| formula | symmetry | functional | result | expt. |
|---|---|---|---|---|
| Tl2BiNpS4 | P2/m | r2SCAN+rVV10 | E_coh 4.05 eV per atom; ρ_calc 7.55 g/cm3 | - |
| CeCoGeH | P4/nmm, no. 129 | DFT-r2SCAN | E_coh 4.35 eV per atom; ρ_calc 7.37 g/cm3 | - |
| ordered Ba0.1Sr0.4Ca0.5 | P4/mmm, no. 123 | DFT-r2SCAN | E_coh 1.93 eV per atom; ρ_calc 2.26 g/cm3 | - |
| Ba2BeN2 | I4/mmm, no. 139 | AFQMC | E_coh 4.222 eV per atom | - |
| YBiRu2O7 | Imma, no. 74 | DFT-r2SCAN | E_coh 5.37 eV per atom; ρ_calc 7.56 g/cm3; formation enthalpy with spin-orbit coupling -1.796 eV per atom | - |
| Sc6C3As | P21/m | DFT-r2SCAN | E_coh 5.75 eV per atom; ρ_calc 3.97 g/cm3 | - |
| Ba2NpSe2S2 | I4/mmm | r2SCAN+rVV10 | E_coh 5.15 eV per atom; ρ_calc 5.51 g/cm3; formation enthalpy with spin-orbit coupling -2.162 eV per atom | - |
| Ba6Ag2O | P21/c, no. 14 | DFT-r2SCAN | E_coh 3.00 eV per atom; ρ_calc 4.82 g/cm3 | - |
| Be2GeSiAs4 | P21 | r2SCAN+rVV10 | E_coh 3.88 eV per atom | - |
| beta-beryllium oxide | - | AFQMC | E_coh 6.181 eV per atom | BeO (P63mc): cohesive energy 269 kcal/mol (298 K) |
| quicklime (CaO) | F-43m, no. 216 | AFQMC | E_coh 5.221 eV per atom | CaO (Fm-3m): cohesive energy 1062 kJ/mol (standard enthalpy of atomisation) |
| zinc-blende magnesium oxide | - | AFQMC | E_coh 5.026 eV per atom | MgO (Fm-3m): cohesive energy 1000 kJ/mol, or 5.182 eV per atom |
| NaTlS | P3m1 | AFQMC | E_coh 2.921 eV per atom | - |
| Cs13Rb | R-3, no. 148 | DFT-r2SCAN | E_coh 0.69 eV per atom; ρ_calc 1.76 g/cm3 | - |
| iodine monofluoride (IF) | Cmcm, no. 63 | AFQMC | E_coh 1.849 eV per atom | - |
| Al4P2AsSb | I-4 | AFQMC | E_coh 3.960 eV per atom | - |
| Au2H2SeS | Cm, no. 8 | AFQMC | E_coh 2.945 eV per atom | - |
| Rb3PaU3S8 | R-3m, no. 166 | r2SCAN+rVV10 | E_coh 5.25 eV per atom; ρ_calc 5.38 g/cm3; formation enthalpy with spin-orbit coupling -1.761 eV per atom | - |
| NpI3Br | Cmcm, no. 63 | r2SCAN+rVV10 | E_coh 3.32 eV per atom; ρ_calc 5.40 g/cm3 | - |